Calculated properties

Ti2Co2Ir2GaAl (P-4m2) / DFT-r2SCAN / volume of the unit cell 107.8 Å³ / number of atoms in the cell 8
KS (Immm, orthorhombic) / MACE-MPA-0 (machine-learned potential) / unit cell volume (8 atoms) 270.0 Å³
Ir$_{5}$Mg$_{3}$Si$_{2}$ (P4/mbm, tetragonal) / DFT-r2SCAN / volume of the conventional unit cell (Z = 2) 299.6 Å³ / volume per atom 14.98 Å³
fcc Ca (Fm-3m) / SevenNet-0 (machine-learned potential) / unit cell volume (4 atoms) 168.7 Å³
rock-salt PbSe (Fm-3m) / DFT-r2SCAN / conventional cell volume (Z = 4) 235.7 Å³
GaSc$_{3}$N$_{4}$ (Pm$\bar{3}$m, cubic) / DFT-PBEsol / volume of the conventional unit cell 86.53 Å³ / number of formula units Z 1
AlSiCN (P3m1, trigonal) / PET-OMat-S (machine-learned potential) / unit cell volume (Z = 1) 42.36 Å³
stibioclaudetite (SbAsO3) (P21/c) / r²SCAN+rVV10 / unit cell volume (Z = 4) 317.4 Å³
ZnMg$_{5}$O$_{6}$ (P4/mmm, tetragonal) / DFT-r2SCAN / unit-cell volume (12 atoms) 112.0 Å³
NaAsTeSe (Cc, monoclinic) / DFT-r2SCAN / cell volume 469.1 Å³ / number of atoms in the cell 16
Sr$_{8}$Ag$_{2}$Se$_{9}$ (R$\bar{3}$m, rhombohedral) / DFT-PBE / unit cell volume (hexagonal axes) 1689 Å³ / number of formula units Z 3
Ga4TeS3Se2 (Cm) / DFT-PBEsol / unit cell volume 529.2 Å³ / number of formula units Z 2
Mn$_{2}$HoCaO$_{6}$ (Pmn2$_{1}$, orthorhombic) / PBE+U / unit cell volume (20 atoms) 223.2 Å³ / volume per atom 11.16 Å³
WYN$_{2}$ (P$\bar{1}$, triclinic) / DFT-r2SCAN / unit cell volume (16 atoms) 189.6 Å³
NbTaIn$_{2}$O$_{8}$ (P2, monoclinic) / DFT-PBEsol / unit-cell volume 144.7 Å³ / number of atoms in the cell 12 / volume per atom 12.06 Å³
ScNi4Al (Cmmm) / DFT-HSE06 / unit cell volume (Z = 2) 156.2 Å³